[DFT-PBEsol] P₂Ru₃W₃ [Pm]: unit-cell volume (Z = 1) = 113.4 Å³
[vdW-DF2] Eu₃In₂P₄ [Pnnm]: unit-cell volume (Z = 2) = 500.4 Å³, volume per atom = 27.80 Å³
[DFT-r2SCAN] NiPt₂V [I4/mmm]: unit-cell volume (Z = 2) = 108.0 Å³
[DFT-r2SCAN] AuF₂Na [P2₁/m]: unit-cell volume (Z = 2) = 111.4 Å³
[DFT-PBEsol] TiCoRhSi [Cmmm]: unit-cell volume (32 atoms) = 400.7 Å³
[DFT-r2SCAN] SiO2 [Fd-3m]: unit-cell volume = 405.7 Å³, number of atoms in the cell = 24
[optPBE-vdW] Ge₂TaTi₃ [P3̄m1]: unit-cell volume (Z = 1) = 96.89 Å³
[MACE-MPA-0 (machine-learned potential)] KNa2AuO2 [I4mm]: unit-cell volume = 226.2 Å³, number of atoms in the cell = 12